Calculated properties

HfZr4C4 in I4/m, No. 87 by r2SCAN, quasi-harmonic to first order -> mean linear thermal expansion coefficient at 300 K from r2SCAN 5.4 ×10⁻⁶ K⁻¹, r²SCAN mean coefficient of linear thermal expansion (CLTE) between 300 and 1000 K 6.4 ×10⁻⁶ K⁻¹, mode-averaged Grüneisen parameter at 300 K calculated with the r²SCAN functional 1.34, r2SCAN thermal pressure coefficient at 300 K 3.03 MPa/K